Calculated properties

Task: estimate the r2SCAN+rVV10 result for amorphous Te<sub>51</sub>As<sub>35</sub>Si<sub>14</sub> (remark: a learned potential made the glass).
Answer: volumetric mass density 4.859 g/cm^3, Young's modulus 18.930 GPa, mean number of nearest neighbours 2.653, average nearest-neighbor bond length 2.568 Å and formation energy 0.072 eV/atom